formula, symmetry, case, functional, remark, result
Ni6RhPd, "P4/mmm, No. 123", -, DFT-r2SCAN, -, volume 11.7 Å³/atom
FeNbF6, "P-1, No. 2", -, r²SCAN+U, -, site moments (Fe) 3.46 μB; site moments (Nb) -0.48 μB
GaAlNP, R3m, -, PET-OMAD-S (machine-learned potential), -, lowest optical phonon at the zone centre (negative if imaginary) 68.96 cm⁻¹
awaruite (FeNi3), -, at 600 K, DFT-r2SCAN, "metallic, and in good metals electrons carry most of the heat; by PBEsol, their part is 370 W/(m K) at 300 K; the lattice part leaves out scattering by electrons, so may be too high", lattice thermal conductivity 14 W/(m K); isotopically pure lattice thermal conductivity 15 W/(m K); lattice thermal conductivity in 100 nm grains 12 W/(m K); lattice thermal diffusivity 3.7 mm²/s; isochoric heat capacity 3.73 MJ/(m³ K); heat capacity weighted anharmonic linewidth percent of frequency 1.2
R3m GeTe(11-20) on I-42d CaGeN2(100), -, -, r²SCAN+rVV10 with HSE06 band edges, -, valence offset (film less substrate) 1.46 eV; conduction offset (film less substrate) -1.85 eV
Li5Sc4NbRh4CdSn5, "Cm, No. 8", -, r²SCANh, -, calculated band gap 0.91 eV
V6O13, C2/m, "(20-1) surface, ending in half a plane of O over V", DFT-r2SCAN, -, outer atoms move out from slab middle (O) 0.27 Å
AlIn3AsSb3, "Cm, No. 8", -, DFT-r2SCAN, -, volume 31.8 Å³/atom